Simulation summary

compound	space group	method	magnitude of the largest Co magnetic moment within atomic spheres [μ_B]
monoclinic CaCoAs$_{2}$O$_{7}$	P2$_{1}$/c, No. 14	hybrid DFT (HSE06)	2.60